According to HSE12, Pd8TeS (P-4) has a unit cell volume of 158.5 Å³, a number of formula units Z of 1 and a volume per atom of 15.85 Å³.
According to r2SCAN+rVV10, the cesium lithium neptunium sulfide CsLi3Np2S6 (No. 12) has a unit cell volume of 613.7 Å³ and a number of formula units Z of 2.
At the r2SCAN+D3(BJ) level, BiPSe2I2 (No. 6) shows a unit-cell volume of 196.0 Å³ and a number of formula units Z of 1.
According to BLYP+D3(BJ), Ag2HgGeS4 (No. 121) has a unit cell volume (Z = 2) of 377.5 Å³.
According to DFT-r2SCAN, the thulium sulfide Tm2S3 (No. 148) has a unit cell volume (hexagonal axes) of 751.8 Å³, a number of atoms in the cell of 30 and a volume per atom of 25.06 Å³.
According to PBE+D4, LaSbN2Br2 (No. 25) has a unit cell volume of 147.4 Å³, a number of atoms in the cell of 6 and a volume per atom of 24.57 Å³.
According to EAM (force field), Mg3Zr2 (R-3m) has a volume of the unit cell (hexagonal axes) of 338.6 Å³ and a number of atoms in the cell of 15.
At the DFT-r2SCAN level, the erbium rhodium silicide Er2RhSi3 (No. 70) shows a conventional cell volume (96 atoms) of 1797 Å³.
According to PET-OMat-S (machine-learned potential), the zinc tin nitride ZnSnN2 (No. 29) has a unit cell volume of 225.4 Å³, a number of atoms in the cell of 16 and a volume per atom of 14.09 Å³.
According to DFT-PBE, γ-Ag3SI has a unit-cell volume (hexagonal axes) of 360.9 Å³, a number of formula units Z of 3 and a volume per atom of 24.06 Å³.
According to DFT-r2SCAN, the calcium vanadium oxide Ca3V2O8 (No. 12) has a unit-cell volume (26 atoms) of 336.4 Å³.
According to PET-OMat-S (machine-learned potential), TiRuFeGe (F-43m) has a unit cell volume of 210.9 Å³, a number of formula units Z of 4 and a volume per atom of 13.18 Å³.